We ran r2SCAN on tetragonal Pt₄Ag₄Cd (I4/mmm) and found that its cell volume is 295.4 Å³ and its number of atoms in the cell is 18.
When cubic Mo₂RuNiSi₂ (F4̄3m) is calculated with MACE-MPA-0 (machine-learned potential), the cell volume is 1499 Å³ and the number of atoms in the cell is 96.
When monoclinic PdGeBi (C2/m) is calculated with r2SCAN, the cell volume is 268.6 Å³ and the number of atoms in the cell is 12.
When cubic dysprosium oxide is calculated with BLYP, the cell volume is 1252 Å³ and the number of atoms in the cell is 80.
We ran HISS on Ba2CuO3 (Immm) and found that its cell volume (Z = 2) is 201.8 Å³.
When tetragonal VSnS₄ (I4̄) is calculated with PBEsol, the cell volume is 297.4 Å³, the number of formula units Z is 2 and the volume per atom is 24.78 Å³.
When CdZnSb4O8 (P2) is calculated with r2SCAN+rVV10, the cell volume is 219.0 Å³ and the number of formula units Z is 1.
When orthorhombic Sc₃InGaN₅ (Imm2) is calculated with PET-MAD-S 1.6 (machine-learned potential), the cell volume is 225.0 Å³, the number of formula units Z is 2 and the volume per atom is 11.25 Å³.
When tetragonal Ru₂Be₃Ge (P4/mmm) is calculated with PBEsol, the cell volume is 65.94 Å³ and the number of atoms in the cell is 6.
We ran r2SCAN+D3(BJ) on monoclinic C₂₈H₁₀F₈Te₄ (P2₁/c) and found that its cell volume (Z = 2) is 1235 Å³.
When tetragonal CrRh₆Sn (P4/mmm) is calculated with r2SCAN, the cell volume is 115.8 Å³ and the number of formula units Z is 1.
We ran r2SCAN on C15 TiCo₂ (Fd3̄m) and found that its cell volume (Z = 8) is 299.0 Å³.
When trigonal ordered Sn₀.₂₅Si₀.₇₅O₂ (P3) is calculated with SevenNet-l3i5 (machine-learned potential), the cell volume (12 atoms) is 215.5 Å³ and the volume per atom is 17.96 Å³.
We ran PBEsol on In4GaN5 (Imm2) and found that its cell volume is 291.8 Å³ and its number of atoms in the cell is 20.
When HoRu2Si2 (I4/mmm) is calculated with PBEsol, the cell volume is 162.6 Å³ and the number of atoms in the cell is 10.
We ran r2SCAN on B2 osmium monosilicide and found that its cell volume (Z = 1) is 25.30 Å³.
When rhombohedral WSTe (R3m) is calculated with r2SCAN+rVV10, the cell volume (hexagonal axes) is 192.2 Å³ and the number of atoms in the cell is 9.
We ran PET-OMat-S (machine-learned potential) on rhombohedral Fe₂Co₃ (R3̄m) (remark: not the ground state) and found that its cell volume (hexagonal axes) is 161.8 Å³ and its number of formula units Z is 3.
We ran PBEsol on orthorhombic PtTeSe (Pmn2₁) and found that its cell volume is 136.8 Å³ and its number of formula units Z is 2.
We ran HSE06 on Cu3Ni4SnV16O48 (C2) and found that its cell volume (Z = 2) is 1947 Å³.
When cubic RhPtAl₂ (Fm3̄m) is calculated with mBEEF, the cell volume is 216.0 Å³ and the number of atoms in the cell is 16.
When monoclinic ordered Ba₂GeSe₂Te₁.₅S₀.₅ (Pm) is calculated with PBEsol, the cell volume (14 atoms) is 445.6 Å³.
When monoclinic AgAuTe₄ (P2/c) is calculated with OFR2, the cell volume (12 atoms) is 333.4 Å³.
We ran SevenNet-0 (machine-learned potential) on tetragonal AgIr₇ (P4/mmm) and found that its cell volume is 121.1 Å³, its number of formula units Z is 1 and its volume per atom is 15.14 Å³.